Computed values

RPBE gives a (0001)-oriented surface of CrTa$_{3}$Se$_{6}$ in P6$_{3}$22, no. 182 (remark: on (0001), next to Cr) a RPBE energy barrier for dissociative chemisorption of NH$_{3}$(g) of 0.76 eV, a RPBE activation energy for NH$_{3}$* dissociation of 1.75 eV, a NH$_{3}$ dissociation TS energy (RPBE) of 0.759 eV and a RPBE dissociative adsorption energy of NH$_{3}$ (adjacent fragments) of -0.29 eV.